O2 Se1 Sm2 in No. 164
functional: r2SCAN
remark: 4f levels left out
calculated density: 7.34 g/cm³

strontium indium nitride Sr$_{7}$In$_{3}$N$_{2}$ in No. 65
functional: r2SCAN
calculated density: 4.55 g/cm³

indium hafnium nitride InHfN$_{2}$ in No. 166
functional: r2SCAN
calculated density: 10.00 g/cm³
energy above the lowest-energy combination of other phases: 389 meV atom⁻¹
cohesion energy: 5.32 eV/atom
density of states at the Fermi level: 0.39 per eV per atom

HfMnP in Pnma
functional: r2SCAN
calculated density: 10.23 g/cm³
energy above the lowest-energy combination of other phases: -86 meV atom⁻¹
cohesion energy: 5.37 eV/atom
density of states at the Fermi level: 0.21 per eV per atom

FeRh$_{3}$Al$_{4}$ intermetallic in No. 123
functional: r2SCAN
calculated density: 7.58 g/cm³
energy above the lowest-energy combination of other phases: 13 meV atom⁻¹
cohesion energy: 5.34 eV/atom
density of states at the Fermi level: 0.15 per eV per atom

scandium indium oxide Sc$_{4}$In$_{2}$O in No. 139
functional: r2SCAN
calculated density: 4.93 g/cm³
energy above the lowest-energy combination of other phases: 54 meV atom⁻¹
cohesion energy: 4.65 eV/atom
density of states at the Fermi level: 0.19 per eV per atom

yttrium indium telluride Y$_{2}$In$_{2}$Te in No. 166
functional: r2SCAN
calculated density: 5.79 g/cm³
energy above the lowest-energy combination of other phases: 323 meV atom⁻¹
cohesion energy: 3.74 eV/atom
density of states at the Fermi level: 0.64 per eV per atom

Mg$_{2}$OSe in No. 59
functional: r2SCAN
calculated density: 3.95 g/cm³
energy above the lowest-energy combination of other phases: 71 meV atom⁻¹
cohesion energy: 4.35 eV/atom

Nb4B3C2 in Cmcm
functional: r2SCAN
calculated density: 7.42 g/cm³
energy above the lowest-energy combination of other phases: -2 meV atom⁻¹
cohesion energy: 7.38 eV/atom
density of states at the Fermi level: 0.18 per eV per atom

Sr2NiSO6 in I4/m
functional: r2SCAN
calculated density: 5.626 g/cm³
nearest-neighbor distance averaged over all atoms: 1.915 angstrom
lattice parameter a: 5.320 angstrom
c-axis lattice parameter: 7.550 angstrom
average distance from the S site to its 6 nearest neighbors: 1.693 angstrom

sodium iridium oxide Na$_{4}$IrO$_{5}$ in No. 79
functional: r2SCAN
calculated density: 4.93 g/cm³
energy above the lowest-energy combination of other phases: 75 meV atom⁻¹
cohesion energy: 3.96 eV/atom

CNNbZr in No. 129
functional: r2SCAN
calculated density: 7.41 g/cm³
energy above the lowest-energy combination of other phases: 17 meV atom⁻¹
cohesion energy: 7.40 eV/atom
density of states at the Fermi level: 0.35 per eV per atom